monoclinic HfO2 (P21/c), Sn on Hf's site next to Sn on Hf's site by PBE0 (remark: some electrons of Sn_Hf–Sn_Hf(-4) may be the host's own; the host may rearrange around Sn_Hf–Sn_Hf(-4)) => pair binding energy for Sn_Hf[2-] + Sn_Hf[2-] -> (Sn_Hf-Sn_Hf)[4-] (positive if bound) -0.52 eV
ordered Hf0.5Zr0.5O2 (#7), Ga_Hf-Ga_Hf pair, an ordered alloy by r²SCAN => pair binding energy for Ga_Hf[-] + Ga_Hf[-] -> (Ga_Hf-Ga_Hf)[2-] (positive if bound) 0.00 eV